r²SCAN gives In5AlSb6 (space group C222, #21) a cell volume (Z = 2) of 820.0 Å³.

PET-OMat-S (machine-learned potential) gives La3Ni2N6 (space group I4/mmm, #139) a volume of the conventional unit cell (Z = 2) of 294.1 Å³.

r²SCAN gives Sc2Zr2Co2In5 (space group P2/m) a unit cell volume (Z = 1) of 223.6 Å³.

GFN1-xTB (tight binding) gives SiGe5 (space group P63mc, #186) a volume of the conventional unit cell (12 atoms) of 287.0 Å³.

r²SCAN+rVV10 predicts that BaSi2 (space group P6/mmm) has a volume of the conventional unit cell of 74.61 Å³, a number of atoms in the cell of 3 and a volume per atom of 24.87 Å³.

PET-OMat-S (machine-learned potential) predicts that Fe3GaO6 (space group R3, #146) has a unit cell volume (hexagonal axes) of 314.1 Å³ and a number of atoms in the cell of 30.

r²SCAN gives Sc3CoPb3Ge2 (space group P-62m, #189) a cell volume of 192.1 Å³ and a number of atoms in the cell of 9.

GGA-PBEsol predicts that wurtzite GaP (space group P63mc) has a volume of the conventional unit cell of 82.42 Å³, a number of atoms in the cell of 4 and a volume per atom of 20.61 Å³.

PET-OMat-S (machine-learned potential) gives In5Al2GaS8 (space group C2, #5) a volume of the conventional unit cell of 792.6 Å³ and a number of atoms in the cell of 32.

r²SCAN predicts that Ca5MgIr2O12 (space group P1) has a unit-cell volume (20 atoms) of 268.2 Å³ and a volume per atom of 13.41 Å³.

MACE-MPA-0 (machine-learned potential) predicts that YPd6Si (space group P4/mmm, #123) has a unit cell volume of 129.5 Å³ and a number of atoms in the cell of 8.

GGA-PBEsol predicts that TiWC2 (space group R3m, #160) has a unit cell volume (hexagonal axes) of 121.4 Å³ and a number of atoms in the cell of 12.

r²SCAN+rVV10 gives SnGeP2Se6 (space group P1, #1) a unit-cell volume (20 atoms) of 517.8 Å³.

GGA-PBEsol predicts that PbGe7 (space group P3m1, #156) has a conventional cell volume (Z = 1) of 198.7 Å³.

r²SCAN+rVV10 predicts that AgBi2GaO5 (space group Pc, #7) has a cell volume V (18 atoms) of 268.0 Å³.

MS-PBEl predicts that Na2NiO3 (space group C2/m, #12) has a unit cell volume (24 atoms) of 248.4 Å³.